Calculated properties

[r²SCAN] Sc2ZrGaC (space group P4/mmm, #123): electric field gradient Vzz at C = -0.44 ×10²¹ V/m², asymmetry parameter η of the C EFG tensor = 0.00
[r²SCAN+rVV10] K3Ca2NpSe6 (space group C2/m, #12): electron density-of-states effective mass = 6.4 m0, conduction-band effective DOS at 300 K = 4.1e+20 cm⁻³, separation between the lowest conduction band and the next one of the same spin = 0.01 eV, effective mass of holes = 5.6 m0, hole density-of-states effective mass = 7.6 m0, hole effective density of states (Nv) at 300 K = 5.3e+20 cm⁻³
[r²SCAN] antipovite (Cu5O2(PO4)2): formation energy per atom = -1.45 eV atom⁻¹
[r²SCAN] Cu2Ga (space group Pnma, #62): imaginary part of the interband dielectric function at 0.5 eV = 43, imaginary part of the interband dielectric function at 0.75 eV = 18, imaginary part of the interband dielectric function at 1 eV = 12, imaginary part of the interband dielectric function at 1.25 eV = 12, imaginary part of the interband dielectric function at 1.5 eV = 17, imaginary part of the interband dielectric function at 2 eV = 14